- tetragonal Al2GaZnCa [No. 107]: r2SCAN field gradient Vzz (Ca) 1.01 ×10²¹ V/m², field gradient's asymmetry (Ca) 0.00, quadrupole coupling size (Ca) 0.995 MHz, highest NQR line (Ca) 0.213 MHz, field gradient Vzz (Zn) -2.52 ×10²¹ V/m², field gradient's asymmetry (Zn) 0.00
- triclinic VNb6Ta2 [No. 2]: r2SCAN field gradient Vzz (Ta) -1.41 ×10²¹ V/m², field gradient's asymmetry (Ta) 0.79, quadrupole coupling size (Ta) 108 MHz, highest NQR line (Ta) 21.7 MHz, field gradient Vzz (V) -0.43 ×10²¹ V/m², field gradient's asymmetry (V) 0.29
- hexagonal CuNa2Rb3P2 [No. 194]: r2SCAN+rVV10 field gradient Vzz (Na) 1.80 ×10²¹ V/m², field gradient's asymmetry (Na) 0.00, quadrupole coupling size (Na) 4.52 MHz, highest NQR line (Na) 2.26 MHz, field gradient Vzz (Cu) -12.1 ×10²¹ V/m², field gradient's asymmetry (Cu) 0.00
- CdZnTe2 [R3m]: r2SCAN+rVV10 field gradient Vzz (Cd) -0.56 ×10²¹ V/m², field gradient's asymmetry (Cd) 0.00, field gradient Vzz (Zn) -0.48 ×10²¹ V/m², field gradient's asymmetry (Zn) 0.00, quadrupole coupling size (Zn) 1.41 MHz, highest NQR line (Zn) 0.423 MHz
- KTlAl2Cl8 [R-3]: r2SCAN+rVV10 field gradient Vzz (K) 0.122 ×10²¹ V/m², field gradient's asymmetry (K) 0.00, quadrupole coupling size (K) 0.178 MHz, highest NQR line (K) 0.089 MHz, field gradient Vzz (Tl) -6.37 ×10²¹ V/m², field gradient's asymmetry (Tl) 0.00
- orthorhombic Zn5Rh8B4 [No. 65]: r2SCAN field gradient Vzz (B) -0.25 ×10²¹ V/m², field gradient's asymmetry (B) 0.52, quadrupole coupling size (B) 0.250 MHz, highest NQR line (B) 0.131 MHz
- monoclinic C12H10Cl2N4Zn [No. 15]: r2SCAN+rVV10 field gradient Vzz (Zn) 2.67 ×10²¹ V/m², field gradient's asymmetry (Zn) 0.55, quadrupole coupling size (Zn) 7.87 MHz, highest NQR line (Zn) 2.24 MHz, field gradient Vzz (Cl) 10.3 ×10²¹ V/m², field gradient's asymmetry (Cl) 0.11
- monoclinic PuNpSr2O6 [No. 14]: r2SCAN+U field gradient Vzz (Sr) -5.84 ×10²¹ V/m², field gradient's asymmetry (Sr) 0.40, quadrupole coupling size (Sr) 43.0 MHz, highest NQR line (Sr) 7.08 MHz
- monoclinic CuAs7PS7Br [No. 14]: r2SCAN+rVV10 field gradient Vzz (Cu) 1.39 ×10²¹ V/m², field gradient's asymmetry (Cu) 0.60, quadrupole coupling size (Cu) 7.39 MHz, highest NQR line (Cu) 3.91 MHz, field gradient Vzz (P) -10.8 ×10²¹ V/m², field gradient's asymmetry (P) 0.02
- Y3MnAl3Si2 [P-62m]: r2SCAN field gradient Vzz (Y) -2.74 ×10²¹ V/m², field gradient's asymmetry (Y) 0.69, field gradient Vzz (Mn) -2.64 ×10²¹ V/m², field gradient's asymmetry (Mn) 0.00, quadrupole coupling size (Mn) 21.1 MHz, highest NQR line (Mn) 6.32 MHz
- cubic HgMg3Te4 [No. 215]: r2SCAN+rVV10 field gradient Vzz (Mg) -0.13 ×10²¹ V/m², field gradient's asymmetry (Mg) 0.00, quadrupole coupling size (Mg) 0.623 MHz, highest NQR line (Mg) 0.187 MHz, field gradient Vzz (Hg) 0.00 ×10²¹ V/m², field gradient Vzz (Te) 17.5 ×10²¹ V/m²
- monoclinic C15H14BrNO [No. 5]: r2SCAN+rVV10 field gradient Vzz (O) 13.3 ×10²¹ V/m², field gradient's asymmetry (O) 0.33, quadrupole coupling size (O) 8.23 MHz, highest NQR line (O) 2.42 MHz, field gradient Vzz (N) -7.42 ×10²¹ V/m², field gradient's asymmetry (N) 0.15
- monoclinic MoTbO4F [No. 14]: r2SCAN field gradient Vzz (Mo) 5.59 ×10²¹ V/m², field gradient's asymmetry (Mo) 0.77, quadrupole coupling size (Mo) 2.97 MHz, highest NQR line (Mo) 0.817 MHz, field gradient Vzz (F) -2.60 ×10²¹ V/m², field gradient's asymmetry (F) 0.76
- trigonal FeRaTeO6 [No. 149]: r2SCAN+U field gradient Vzz (O) 10.2 ×10²¹ V/m², field gradient's asymmetry (O) 0.36, quadrupole coupling size (O) 6.32 MHz, highest NQR line (O) 1.85 MHz
- orthorhombic AlAuTe2 [No. 49]: r2SCAN+rVV10 field gradient Vzz (Al) 0.22 ×10²¹ V/m², field gradient's asymmetry (Al) 0.44, quadrupole coupling size (Al) 0.771 MHz, highest NQR line (Al) 0.223 MHz, field gradient Vzz (Te) 11.8 ×10²¹ V/m², field gradient's asymmetry (Te) 0.88
- rhombohedral Ir3MgBa4O12 [No. 166]: r2SCAN field gradient Vzz (Mg) 0.24 ×10²¹ V/m², field gradient's asymmetry (Mg) 0.00, quadrupole coupling size (Mg) 1.15 MHz, highest NQR line (Mg) 0.344 MHz